Simulation summary

IrNi2InC (P4/mmm, #123) by MACE-MPA-0 (machine-learned potential) -> unit-cell volume (Z = 1) 62.61 Å³
Ni5Al3 (Cmmm, #65) by PET-OMat-S (machine-learned potential) -> unit cell volume 185.8 Å³, number of formula units Z 2
Na4MgTi4Te9 (P3m1) by r²SCAN -> unit cell volume 499.3 Å³, number of formula units Z 1, volume per atom 27.74 Å³
IrS2 (iridium disulfide) (Pnma, #62) by OFR2 -> volume of the unit cell (24 atoms) 400.8 Å³, volume per atom 16.70 Å³
hcp iron by mBEEF -> unit cell volume 19.38 Å³, number of atoms in the cell 2
ScAgO2 (P63/mmc, #194) by r²SCAN -> volume of the conventional unit cell (Z = 2) 111.0 Å³
NbIr (Pmma, #51) by r²SCAN -> unit cell volume 190.3 Å³, number of atoms in the cell 12
BeCdSe2 (P-4m2) by PBEsol -> cell volume V 88.06 Å³, number of atoms in the cell 4
Nb8C4Te7 (P3m1, #156) by PBE -> cell volume 419.1 Å³, number of formula units Z 1
SnZn4Se5 (I-4m2, #119) by HSE06 -> volume of the unit cell (20 atoms) 512.9 Å³, volume per atom 25.64 Å³
C8H7IO3 (P-1, #2) by r²SCAN+rVV10 -> unit-cell volume 846.6 Å³, number of formula units Z 4
ordered Cd0.4Hg0.6S0.2Te0.8 (Cm, #8) by r²SCAN -> volume of the unit cell (20 atoms) 665.7 Å³, volume per atom 33.29 Å³
TiPt2PdSi4 (Pm) by r²SCAN -> unit cell volume (Z = 1) 121.7 Å³
HfV2Al4 (I4/mmm) by r²SCAN -> volume of the unit cell (Z = 2) 217.6 Å³
ScCuP2 (P21/m, #11) by r²SCAN -> volume of the unit cell (Z = 2) 120.6 Å³, volume per atom 15.08 Å³
FeSbTe (P21/c, #14) by r²SCAN -> unit cell volume 246.0 Å³, number of atoms in the cell 12